- NiCu₂Al in P4/mmm: r²SCAN resistivity times mean free path, ρλ (in the basal plane) 7.502 10⁻¹⁶ Ω m², resistivity times mean free path, ρλ (along c) 8.292 10⁻¹⁶ Ω m²